DFT results

Within r²SCAN, Ta2Ca3Na2O9 (R32, #155) is found to have a net moment of 0.00 μB/formula unit.

SnLa2O2S3 (Pnma, #62) was studied in r2SCAN+rVV10, where its magnetic moment per formula unit equals 0.00 μB.

VNi7 (Fm-3m) was studied in LDA, where its net moment equals 0.81 μB/formula unit.

rock-salt SnTe was studied in r²SCAN, where its magnetic moment equals 0.00 μB per formula unit.

Within PBE, cubic Laves phase SrPd2 (Fd-3m) is found to have a total magnetic moment per formula unit of 0.00 μB.

Within r²SCAN, Ni4ZnO5 (I4/m, #87) is found to have a magnetic moment per formula unit of 0.00 μB.

Within HSE06, Ca2MnAg3Ge4 (C222) (remark: another spin order may be lower) is found to have a magnetic moment of 4.33 μB per formula unit.

Within r2SCAN+rVV10, CdTe (P42/mnm) is found to have a magnetic moment of 0.00 μB/formula unit.